DFT results

formula	space group	case	method	remark	result
TeO$_2$	C2/c	hole-type charge carriers	HSE06 + spin-orbit coupling	-	Seebeck coefficient at 600 K (doping 1e+18 per cm³) 612 μV/K; Seebeck coefficient at 600 K (doping 1e+19 per cm³) 415 μV/K; Seebeck coefficient at 600 K (doping 1e+20 per cm³) 225 μV/K; Seebeck coefficient at 600 K (doping 1e+21 per cm³) 82 μV/K
BaGeTeO$_6$	P312	O interstitial (O$_{\mathrm{i}}$)	r²SCAN with HSE06 band edges	-	transition level below conduction band (+2/+1) 4.15 eV; transition level above valence band (+1/0) 1.80 eV; transition level below conduction band (+1/0) 3.23 eV; transition level above valence band (0/-1) 3.68 eV; transition level below conduction band (0/-1) 1.35 eV
AgZn$_2$InTe$_4$	I$\bar{4}$2m	hole-type charge carriers	r²SCAN + spin-orbit coupling	The undoped crystal's own electrons and holes change the coefficient by 10 μV/K or more up to 10¹⁸ per cm³ at 900 K, and the second set's often at heavier doping and lower temperature too. Those values hang on the gap, and on giving electrons and holes the same relaxation time. r2SCAN usually makes a gap too narrow. HSE06 gives these bands a gap of 1.28 eV	Seebeck coefficient at 900 K (doping 1e+18 per cm³) 588 μV/K; Seebeck coefficient at 900 K (doping 1e+19 per cm³) 421 μV/K; Seebeck coefficient at 900 K (doping 1e+20 per cm³) 234 μV/K; Seebeck coefficient at 900 K (doping 1e+21 per cm³) 94 μV/K
non-crystalline HfSiO (atomic ratio Hf:Si:O = 16.7:16.7:66.7)	-	N-on-O substitution (NO), mean over sites	r²SCAN	the same calculation in HSE06 failed its lab check; a learned potential made the glass	transition level above valence band (+1/0) 0.77 eV; transition level above valence band (0/-1) 1.52 eV; transition level above valence band (+1/-1) 1.14 eV
CdH$_4$O$_2$Br$_2$	C2/m	on the lattice of MgH4O2Br2	GGA-PBEsol	-	lowest optical phonon at the zone centre (negative if imaginary) -134.1 cm⁻¹; mean electronic relative permittivity 3.073; long-wavelength refractive index (mean over directions) 1.753
FeRuS$_2$	P$\bar{4}$m2	-	r²SCAN	-	Neel temperature 916 K; mean field temperature 1510 K; Curie Weiss temperature -1190 K; magnon bandwidth 492 meV; fastest magnon speed 160 km/s; slowest magnon speed 59 km/s
AgMg$_2$AlTe$_4$	I$\bar{4}$2m	Mg on the Al site (MgAl), in the growth that favours it most	r²SCAN+rVV10 with HSE06 band edges	-	formation energy with Fermi level at valence band top (charge 0) 1.29 eV; formation energy with Fermi level at valence band top (charge -1) 1.46 eV
amorphous Si88Zr12 oxide	-	-	r²SCAN+rVV10	a learned potential made the glass	mean Born charge (O) -1.68 e; mean Born charge (Si) 3.25 e; mean Born charge (Zr) 4.12 e
Fe6InRh5O18	P-31m	-	r²SCAN+U	the magnetic order is undecided	magnetic moment 0.33 μB/atom
Sr$_2$Pd$_4$CuGa$_3$	P$\bar{4}$m2	-	r²SCAN	-	absorption of a small sphere in water (400 to 700 nm) 30 μm²/μm³; absorption of a small sphere in water (700 to 1350 nm) 4.7 μm²/μm³
CuAlGeTe$_4$	I$\bar{4}$	-	r²SCAN+rVV10 and r²SCAN	-	electron Frohlich coupling 0.172; electron polaron binding 4.2 meV; electron polaron mass 0.40 m_e; hole Frohlich coupling 0.174; hole polaron binding 4.3 meV; hole polaron mass 0.36 m_e
Zn5Te2SSe2	P1	-	GGA-PBEsol	-	electron effective mass 0.10 m_e
Pt$_9$ZnAl$_2$	P4/mmm	-	r²SCAN	-	unscreened plasma energy of free electrons 5.35 eV; least unscreened plasma energy over polarisations 5.10 eV; lowest plasmon 21.33 eV; sunlight absorbed by an opaque piece 38 %; daylight through a 10 nm film 11 %; width of hyperbolic range 0.00 eV
Mg$_5$GaSn$_6$	Cmmm	-	r²SCAN	-	nearest neighbours (Mg–Sn) 3.14 Å; nearest neighbours (Ga–Sn) 3.17 Å
AgCd$_2$GaS$_4$ (10$\bar{1}$) surface	P2	-	r²SCAN	-	surface energy 0.48 J/m2
Cu$_5$HgSn$_2$Te$_4$Se$_4$	P$\bar{4}$2m	spin-orbit: if heavy	Eliashberg theory (on r²SCAN's linear response, with PBEsol's spin-orbit correction)	-	superconducting temperature by isotropic Eliashberg theory in r2SCAN, with any correction for spin-orbit coupling 0.0 K; superconducting temperature by anisotropic Eliashberg theory in r2SCAN, with any correction for spin-orbit coupling 0.0 K; electron-phonon coupling λ in r2SCAN, with any correction for spin-orbit coupling 0.13; logarithmic mean energy of the phonons that couple in r2SCAN, with any correction for spin-orbit coupling 8.4 meV; Sommerfeld coefficient γ in r2SCAN, with any correction for spin-orbit coupling 13.31 mJ/(mol K²); product of λ and the phonons' mean square energy in r2SCAN, with any correction for spin-orbit coupling 24 meV²
Hg2Mg4SeTe5	P3m1	-	GGA-PBEsol	-	shear modulus (Hill average) 11.44 GPa; Young's modulus (Hill average) 31.25 GPa; elastic constant C11 55.03 GPa; elastic constant C12 33.46 GPa; elastic constant C13 27.42 GPa; elastic constant C33 63.03 GPa
NaBH$_4$	P4$_2$/nmc	-	optB88-vdW	in the model cell's axes, which needn't be the real crystal's	elastic constant C11 43.5 GPa; elastic constant C12 8.7 GPa; elastic constant C13 12.0 GPa; elastic constant C33 47.9 GPa; elastic constant C44 9.4 GPa; elastic constant C66 8.6 GPa
La$_3$Ga$_8$Al$_3$	Immm	-	r²SCAN	-	elastic constant (C11) 128 GPa; elastic constant (C12) 50.9 GPa; elastic constant (C13) 55.6 GPa; elastic constant (C22) 116 GPa; elastic constant (C23) 46.9 GPa; elastic constant (C33) 113 GPa
β-Si$_3$N$_4$	P6$_3$/m	defect pair of an O-on-N substitution and a P-on-Si substitution (ON–PSi)	HSE	the host may rearrange around O_N(-1)	binding energy (positive if they attract) (O_N(-1) + P_Si(+1) → O_N–P_Si(0)) 3.01 eV; binding energy (positive if they attract) (O_N(-1) + P_Si(-1) → O_N–P_Si(-2)) 1.98 eV
Co3N	P6322	-	r²SCAN	-	bulk modulus 203 GPa
Ca$_4$P$_2$O (110) surface	I4/mmm	-	r²SCAN+rVV10	-	surface energy 0.92 J/m2
Cu$_3$O$_3$F	P$\bar{1}$	-	r²SCAN	-	distance to the next valence band of its spin 0.04 eV
gamma TiAl	-	single tellurium impurity atom	r²SCAN	it replaces Al	heat of solution at saturation 1.37 eV; change of volume 5.9 Å³ per solute atom